First-principles data

formula	symmetry	functional	refractive index extrapolated to infinite wavelength	optical dielectric constant	n(589 nm)	birefringence in the long-wavelength limit	optical birefringence at 589 nm	E$_{onset}$ (direct absorption, α = 1/μm) [eV]
RbAmO2	R-3m	r2SCAN shifted to the HSE06 gap	2.08	4.32	2.34	0.274	0.546	2.23